First-principles data

Cu2MnGaSe4 [I-42m]
functional: DFT (r2SCAN)
nearest neighbours (Cu–Se): 2.40 Å
nearest neighbours (Ga–Se): 2.42 Å
nearest neighbours (Mn–Se): 2.50 Å